Calculated properties

r²SCAN gives LaWN3 in C2/m (no spin) a crystal density of 6.21 g cm⁻³ and a cohesive energy Ec of 6.37 eV/atom.
r²SCAN predicts that trigonal BiO8Rb3V2 in P-3m1 has a crystal density of 4.60 g cm⁻³, an E_hull (compound itself excluded from the hull) of 0 meV atom⁻¹ and a cohesive energy Ec of 4.92 eV/atom.
r²SCAN predicts that tetragonal NbSbSc in I4/mmm has a crystal density of 6.78 g cm⁻³, an E_hull (compound itself excluded from the hull) of 34 meV atom⁻¹, a cohesive energy Ec of 5.05 eV/atom and a N(EF) of 0.59 per eV per atom.
GGA-PBE predicts that rhombohedral Li13Si2Zn5 in R3m has a crystal density of 2.61 g cm⁻³, an E_hull (compound itself excluded from the hull) of 30 meV atom⁻¹, a cohesive energy Ec of 1.97 eV/atom and a N(EF) of 0.36 per eV per atom.
r2SCAN+rVV10 predicts that orthorhombic Br2CsI in Pnma has a crystal density of 4.41 g cm⁻³, an E_hull (compound itself excluded from the hull) of -51 meV atom⁻¹ and a cohesive energy Ec of 2.44 eV/atom. Experiment gives it a density of 4.2 g/cm³ (orthorhombic).
r²SCAN gives orthorhombic AuCuSc in Cmcm a crystal density of 9.80 g cm⁻³, a cohesive energy Ec of 4.34 eV/atom and a N(EF) of 0.452 per eV per atom.
r²SCAN gives tetragonal InMn4Ni2 in P4/mmm a crystal density of 6.96 g cm⁻³, an E_hull (compound itself excluded from the hull) of 150 meV atom⁻¹, a cohesive energy Ec of 3.55 eV/atom and a N(EF) of 0.40 per eV per atom.
r2SCAN+rVV10 gives orthorhombic CdLi2S4Si in Pmn21 a crystal density of 2.88 g cm⁻³, an E_hull (compound itself excluded from the hull) of -34 meV atom⁻¹ and a cohesive energy Ec of 3.85 eV/atom. In experiments on it, the density is 2.88 g/cm³ (orthorhombic, X-ray density).
r²SCAN gives rhombohedral BrNbS in R3m a crystal density of 4.96 g cm⁻³ and a cohesive energy Ec of 4.81 eV/atom.
r2SCAN+rVV10 predicts that monoclinic CsO6OsTe in P2/c has a crystal density of 6.90 g cm⁻³, an E_hull (compound itself excluded from the hull) of -27 meV atom⁻¹ and a cohesive energy Ec of 4.62 eV/atom.
r²SCAN gives tetragonal CaGeMg4Si2 in P4/mmm a crystal density of 2.57 g cm⁻³, an E_hull (compound itself excluded from the hull) of 26 meV atom⁻¹, a cohesive energy Ec of 3.11 eV/atom and a N(EF) of 0.17 per eV per atom.
r²SCAN gives cubic GaNbRhTc in F-43m a crystal density of 10.16 g cm⁻³, a cohesive energy Ec of 5.80 eV/atom and a N(EF) of 0.047 per eV per atom.
r²SCAN gives RbCr3O6 in C2/m a crystal density of 4.64 g cm⁻³, an E_hull (compound itself excluded from the hull) of 61 meV atom⁻¹, a cohesive energy Ec of 5.06 eV/atom and a N(EF) of 0.32 per eV per atom.
r²SCAN gives tetragonal As4Be8Si in I4/m a crystal density of 3.54 g cm⁻³ and a cohesive energy Ec of 3.63 eV/atom.
r²SCAN gives monoclinic As3CaFe5 in P21/m a crystal density of 6.60 g cm⁻³, an E_hull (compound itself excluded from the hull) of 44 meV atom⁻¹, a cohesive energy Ec of 4.08 eV/atom and a N(EF) of 0.43 per eV per atom.
r²SCAN predicts that tetragonal FeLaN2Sr in P4/nmm has a crystal density of 5.67 g cm⁻³, an E_hull (compound itself excluded from the hull) of 46 meV atom⁻¹, a cohesive energy Ec of 4.93 eV/atom and a N(EF) of 0.12 per eV per atom.
GGA-PBE predicts that trigonal BrCoTe in P3m1 has a crystal density of 5.31 g cm⁻³, an E_hull (compound itself excluded from the hull) of 14 meV atom⁻¹ and a cohesive energy Ec of 3.19 eV/atom.
r2SCAN+D4 predicts that Al2O3 in Fdd2 has a crystal density of 2.99 g cm⁻³. In the lab, Al2O3 (hexagonal, R-3c) shows a density of 3970 kg/m³.
r²SCAN gives monoclinic BMg2O5Sc in Pm a crystal density of 3.38 g cm⁻³, an E_hull (compound itself excluded from the hull) of 30 meV atom⁻¹ and a cohesive energy Ec of 6.23 eV/atom.
GGA-PBEsol predicts that tetragonal ordered NaMg0.5Zn0.5As in P-4m2 has a crystal density of 3.737 g cm⁻³, a mean nearest-neighbor separation of 2.753 Å, a Mg–neighbour distance averaged over the 4 closest atoms of 2.626 Å and a Zn–neighbour distance averaged over the 4 closest atoms of 2.626 Å.
r2SCAN+rVV10 predicts that orthorhombic Cl6Li2Pd in Fddd has a crystal density of 2.93 g cm⁻³, an E_hull (compound itself excluded from the hull) of -46 meV atom⁻¹ and a cohesive energy Ec of 3.04 eV/atom.
r²SCAN predicts that monoclinic CdF6U in P21/m has a crystal density of 7.56 g cm⁻³ and a cohesive energy Ec of 4.94 eV/atom.
GGA-PBE gives tetragonal BiCoO3 a crystal density of 7.76 g cm⁻³, an E_hull (compound itself excluded from the hull) of 92 meV atom⁻¹ and a cohesive energy Ec of 4.41 eV/atom.
GGA-PBEsol predicts that Nowotny–Juza LiPZn (uniaxially strained by -1.5% along [001]) has a crystal density of 3.767 g cm⁻³, a mean nearest-neighbor separation of 2.455 Å, a min. Zn–1NN distance of 2.455 Å, a maximum distance from Zn to its first-shell neighbors of 2.455 Å and a mean transverse strain ε_trans of 0.341 %.
r2SCAN+U gives tetragonal CoMnO6Te in P42nm a crystal density of 5.98 g cm⁻³ and an E_hull (compound itself excluded from the hull) of -7 meV atom⁻¹.
r²SCAN predicts that CaCl2-type Br2Ca in Pnnm has a crystal density of 3.35 g cm⁻³, an E_hull (compound itself excluded from the hull) of 7 meV atom⁻¹ and a cohesive energy Ec of 3.89 eV/atom. Experimentally, Br2Ca (Pnnm) has a density of 3.353 g/cm³ (orthorhombic, 298 K) and a cohesive energy of 3.76 eV per atom (heats of formation).
GGA-PBE gives tetragonal Br2Cl3CsPb2 in I4cm a crystal density of 4.89 g cm⁻³, an E_hull (compound itself excluded from the hull) of 7 meV atom⁻¹ and a cohesive energy Ec of 3.04 eV/atom.
r²SCAN predicts that orthorhombic C4N4NiZn in Cccm has a crystal density of 2.17 g cm⁻³, an E_hull (compound itself excluded from the hull) of 260 meV atom⁻¹ and a cohesive energy Ec of 5.39 eV/atom.
r2SCAN+U gives Ba2MnUO6 in Fm-3m a crystal density of 7.22 g cm⁻³.
r²SCAN predicts that cubic Cr3V in Fm-3m has a crystal density of 6.70 g cm⁻³, an E_hull (compound itself excluded from the hull) of 37 meV atom⁻¹, a cohesive energy Ec of 3.75 eV/atom and a N(EF) of 0.61 per eV per atom.
r2SCAN+rVV10 predicts that tetragonal K4Na2O in I4/mmm has a crystal density of 1.19 g cm⁻³, an E_hull (compound itself excluded from the hull) of 121 meV atom⁻¹, a cohesive energy Ec of 1.73 eV/atom and a N(EF) of 0.34 per eV per atom.
r2SCAN+rVV10 predicts that hexagonal Cs3O18Sb5Zn4 in P-62c has a crystal density of 4.97 g cm⁻³, an E_hull (compound itself excluded from the hull) of 47 meV atom⁻¹ and a cohesive energy Ec of 4.17 eV/atom.